Calculated properties

With r²SCAN, we obtain for Ca3Pd3Sn (Cmcm) a width of the hyperbolic frequency range of 0.00 eV and an average interband ε₂ between 800 and 2500 nm of 37. With r²SCAN, we obtain for Ag6InBi (P-6m2, hexagonal) a width of the hyperbolic frequency range of 0.00 eV and an average interband ε₂ between 800 and 2500 nm of 54. With r²SCAN, we obtain for NiAgZn2 (R-3m, rhombohedral) a width of the hyperbolic frequency range of 0.00 eV and an average interband ε₂ between 800 and 2500 nm of 29. With r²SCAN, we obtain for Ca4CuAu3 (Pmm2, orthorhombic) a width of the hyperbolic frequency range of 0.00 eV and an average interband ε₂ between 800 and 2500 nm of 26. With r²SCAN, we obtain for Mg2Ag3Zn3 (Pmmm, orthorhombic) a width of the hyperbolic frequency range of 0.00 eV and an average interband ε₂ between 800 and 2500 nm of 25. With r²SCAN, we obtain for Ag2ZnGa8 (C2/m, monoclinic) a width of the hyperbolic frequency range of 0.00 eV and an average interband ε₂ between 800 and 2500 nm of 73. Calculations on Y4Rh3Zn (Pmmm) with r²SCAN yield a width of the hyperbolic frequency range of 0.00 eV and an average interband ε₂ between 800 and 2500 nm of 35. With r²SCAN, we obtain for LaY2Cu3 (P4/mmm, tetragonal) a width of the hyperbolic frequency range of 0.00 eV and an average interband ε₂ between 800 and 2500 nm of 30.